First-principles data

According to r2SCAN, monoclinic calcium erbium plutonium nitride (Ca3Er2PuN6) (space group C2/m, monoclinic) has a mean electron mass of 6.00 m_e. According to r2SCAN, hexagonal Bi2Si3O9 (space group P6_3/m, hexagonal) has a lattice thermal conductivity in its best direction at 300 K by the Boltzmann equation in r2SCAN of 2.79 W/(m K). According to r2SCAN, orthorhombic intermetallic CaMgGa (space group Pnma, orthorhombic) has an electrons per atom (filled shells, Ga 4s) of 1.6, a band centre from the Fermi level (filled shells, Ga 4s) of -5.96 eV, an electrons per atom (filled shells, Ga 4p) of 3.6 and a band centre from the Fermi level (filled shells, Ga 4p) of -1.44 eV. At the r2SCAN with HSE06 band edges level, a substitutional fluorine impurity at the oxygen site (FO) in monoclinic AlNbO4 (Wyckoff site 4i, x = 0.14, y = 0, z = 0.03) shows a transition level above valence band (+1/0) of 4.01 eV and a transition level below conduction band (+1/0) of 1.11 eV. According to revPBE, alpha-Hf has a bulk modulus of 103 GPa. In experiments on Hf (P63/mmc), the bulk modulus is 108 GPa (298 K). According to r2SCAN, hexagonal barium copper phosphide (Ba2Cu6P3) (space group P-62m, hexagonal) has an elastic constant (C11) of 67.8 GPa, an elastic constant (C12) of 42.0 GPa, an elastic constant (C13) of 19.0 GPa, an elastic constant (C33) of 164 GPa and an elastic constant (C44) of 25.8 GPa. According to PET-OMat-S (machine-learned potential), tetragonal intermetallic MnNbPt2 (space group P4/mmm, tetragonal) has a shear modulus (Hill average) of 111.5 GPa, a Young's modulus (Hill average) of 279.1 GPa, an elastic constant C11 of 282.5 GPa, an elastic constant C12 of 138.4 GPa, an elastic constant C13 of 134.5 GPa and an elastic constant C33 of 310.2 GPa. According to r2SCAN shifted to the HSE06 gap, cubic thorium neptunium nitride (Th2Np2N7) (space group Fd-3m, cubic) has a refractive index at long wavelengths of 3.09, an electronic permittivity of 9.53, a refractive index at 589 nm of 3.46, an onset of direct absorption at 1 per μm of 1.95 eV, a computed onset above band gap of 0.47 eV and an onset of direct absorption at 10 per μm of 2.49 eV. At the r2SCAN+D4 level, Ca3N2 (space group R-3c) shows a volume of 18 Å³/atom. According to HSE06, tetragonal yttrium bismuth sulfide (YBiS) (space group P4/nmm, tetragonal) has a computed band gap with spin-orbit coupling of 0.00 eV. According to r2SCAN, orthorhombic intermetallic Mg2FeGa3 (space group Cmcm, orthorhombic) has a net moment of 0.3 μB/atom. At the r2SCAN shifted to the HSE06 gap level, rhombohedral rubidium palladium sulfide (RbPd2S3) (space group R-3m, rhombohedral) shows a computed onset above band gap of 0.03 eV, an onset of direct absorption at 10 per μm of 2.07 eV, a direct absorption at 589 nm of 15 per μm and an efficiency of an ideal solar cell 0.5 μm thick by direct absorption of 25.1 %. According to r2SCAN with spin–orbit coupling, holes in orthorhombic tantalum iron phosphide (TaFeP) (space group Pnma, orthorhombic) (remark: The undoped crystal's own electrons and holes change the coefficient by 10 μV/K or more up to 10²¹ per cm³ at 300 K, up to 10²¹ at 600 K and up to 10²¹ at 900 K, and the second set's often at heavier doping and lower temperature too. Those values, of which some even have their sign reversed, hang on the overlap, and on giving electrons and holes the same relaxation time. r2SCAN can close a real gap. HSE06 gives these bands no gap) has a highest power factor over relaxation time (900 K) of 0.0052 ×10¹⁰ W/(m K² s). At the r2SCAN+rVV10 level, triclinic C5H10Cl3MoO2 (space group P-1, triclinic) shows an electron mass (along b) of 4.5 m_e. At the r2SCAN level, monoclinic ordered Y3Al0.5Ga0.5Se2 (space group C2/m, monoclinic) (under biaxial strain of +0.5% in the (001) plane) shows a lowest optical phonon at the zone centre (negative if imaginary) of 85.92 cm⁻¹. At the r2SCAN+D3(BJ) level, ε-TaN (space group P-62m, hexagonal) shows a density of states within about 0.2 eV of the Fermi level of 0.084 states/eV per atom.